First-principles data

When HoO₂H₂Cl in P2₁/m, monoclinic (at 300 K) is calculated with r2SCAN+rVV10, the median speed (heat carriers along the worst direction) is 1.8 km/s and the median lifetime (heat carriers along the worst direction) is 19 ps.

We ran r2SCAN with HSE06 band edges on interstitial O in Mg4Sb2O9 in P-3c1 (in the growth that favours it most) and found that its formation energy with Fermi level at valence band top (charge +2) is 1.71 eV, its formation energy with Fermi level at valence band top (charge +1) is 2.35 eV, its formation energy with Fermi level at valence band top (charge 0) is 3.38 eV, its formation energy with Fermi level at valence band top (charge -1) is 7.38 eV and its formation energy with Fermi level at valence band top (charge -2) is 10.76 eV.

We ran PET-OMat-S (machine-learned potential) on Sn₂In₃Pd₄ in C2/m, monoclinic and found that its bulk modulus is 57 GPa.

We ran r2SCAN+rVV10 with HSE06 band edges on a Ga vacancy in Ga₂CuAsTe₂ in I-4m2, tetragonal (remark: further charges may be stable) and found that its transition level above valence band (-2/-3) is 0.51 eV and its transition level below conduction band (-2/-3) is 0.43 eV.

We ran r2SCAN shifted to the HSE06 gap on BiRbF₆ in P4₂/mcm, tetragonal and found that its onset of direct absorption at 1 per μm is 5.66 eV, its calculated onset above band gap is 0.19 eV, its onset of direct absorption at 10 per μm is 5.93 eV, its direct absorption at 589 nm is 0.00 per μm and its efficiency of an ideal solar cell 0.5 μm thick by direct absorption is 0.0 %.

We ran r²SCAN on ZnHg₃Rb₂F₁₂ in R-3m, rhombohedral and found that its states at the Fermi level per eV per atom of its element (Hg 5d) is 0.46, its states at the Fermi level per eV per atom of its element (Zn 3d) is 0.23 and its states at the Fermi level per eV per atom of its element (F 2p) is 0.25.

We ran r²SCAN on Ta₈Ti in I4/mmm, tetragonal and found that its elastic constant (C11) is 242 GPa, its elastic constant (C12) is 160 GPa, its elastic constant (C13) is 160 GPa, its elastic constant (C33) is 232 GPa, its elastic constant (C44) is 63.2 GPa and its elastic constant (C66) is 62.1 GPa.

We ran r2SCAN+U on PtFe₂Ba₃O₉ in P6₃mc, hexagonal and found that its distance to the next valence band of its spin is 0.00 eV.